Computed values

Formula & Symmetry & Case & Functional & Remark & Result \\
\hline
LaFCl2 & R3m & uniaxial [1-100] strain of +1.5% & HSE06+D3 & doubtful: the cell may not be fully relaxed & hole mass (harmonic mean over directions) 1.250 m_e \\
RbH3Cl4 & R-3c & - & r2SCAN & - & calculated band gap 6.35 eV \\